formula  symmetry  functional  cell volume (8 atoms) [Å³]  volume per atom [Å³]
Ti2CAs  P63/mmc  rev-vdW-DF2  106.1  13.26